Calculated properties

r²SCAN run on hexagonal Nb₄AuC₂Se (P-6m2) finished: plasma frequency = 3.44 eV, rms Fermi velocity = 3.72 ×10⁵ m/s, resistivity times mean free path = 18.0 ×10⁻¹⁶ Ω m², lowest plasma frequency = 2.44 eV, highest plasma frequency = 3.85 eV, resistivity times mean free path along best axis = 14.4 ×10⁻¹⁶ Ω m²
r2SCAN+U+rVV10 run on tetragonal Tl₅CoCl₈ (I-4m2) finished: magnetic moment = 0.00 μB per atom
r²SCAN run on tetragonal YHfCu (I4/mmm) finished: formation energy = -0.09 eV per atom
r2SCAN+rVV10 run on Ag2GaTe3 (Imm2) finished: calculated band gap = 0.00 eV
GGA-PBEsol run on InGa2Ge (R-3m) (remark: without LO-TO splitting) finished: highest zone-center phonon = 142 cm⁻¹
r2SCAN+U shifted to the HSE06 gap run on monoclinic Sr₂MnMoO₆ (C2/c) finished: refractive index at long wavelengths = 2.31, electronic permittivity = 5.36, refractive index at 589 nm = 2.75, birefringence at long wavelengths = 0.046, birefringence at 589 nm = 0.342, onset of direct absorption at 1 per μm = 1.96 eV
r²SCAN run on rhombohedral Rh₃ZnIn₃(10-11) surface (R-3m), terminated by Rh₂ZnIn over RhIn₂ and, on the other side, terminated by RhIn₂ over Rh₂ZnIn finished: mean surface energy = 1.18 J/m², mean tensile surface stress averaged over directions = 2.7 N/m
DFT-LDA run on monoclinic ordered Hf₀.₅Zr₀.₅V₂ (Cm) finished: density of states within about 0.4 eV of the Fermi level = 1.641 states/eV per atom
r²SCAN run on orthorhombic La₃Ni (Pnma) finished: plasma frequency = 2.22 eV, rms Fermi velocity = 2.55 ×10⁵ m/s, resistivity times mean free path = 27.4 ×10⁻¹⁶ Ω m², lowest plasma frequency = 2.12 eV, highest plasma frequency = 2.34 eV, resistivity times mean free path along best axis = 25.7 ×10⁻¹⁶ Ω m²
r²SCAN run on rhombohedral K₂Cu₃CdF₁₂ (R-3m) finished: states at the Fermi level per eV per atom of its element (Cu 3d) = 0.83, states at the Fermi level per eV per atom of its element (Cd 4d) = 0.00, states at the Fermi level per eV per atom of its element (F 2p) = 0.11
GGA-PBEsol run on tetragonal ordered In₀.₇₅Ga₀.₂₅As (P-4m2) finished: lowest optical phonon at the zone centre (negative if imaginary) = 45.14 cm⁻¹
HSE run on orthorhombic LaZn₃As₃ (Pnma), v(As), site 4c at 0.14 0.25 0.57 (remark: further charges may be stable) finished: transition level above valence band (+1/0) = 0.44 eV, transition level below conduction band (+1/0) = 0.00 eV